{"formula": "In3La3Zn2", "sg": "Cmcm", "xc": "r2SCAN meta-GGA", "11 component of the elastic stiffness tensor in Voigt notation [GPa]": 102, "12 component of the elastic stiffness tensor in Voigt notation [GPa]": 34.4, "13 component of the elastic stiffness tensor in Voigt notation [GPa]": 32.7, "22 component of the elastic stiffness tensor in Voigt notation [GPa]": 95.4, "23 component of the elastic stiffness tensor in Voigt notation [GPa]": 24.2, "33 component of the elastic stiffness tensor in Voigt notation [GPa]": 109}
{"formula": "B3Hf2", "sg": "Cmcm", "xc": "r2SCAN meta-GGA", "11 component of the elastic stiffness tensor in Voigt notation [GPa]": 435, "12 component of the elastic stiffness tensor in Voigt notation [GPa]": 127, "13 component of the elastic stiffness tensor in Voigt notation [GPa]": 109, "22 component of the elastic stiffness tensor in Voigt notation [GPa]": 463, "23 component of the elastic stiffness tensor in Voigt notation [GPa]": 75.3, "33 component of the elastic stiffness tensor in Voigt notation [GPa]": 562}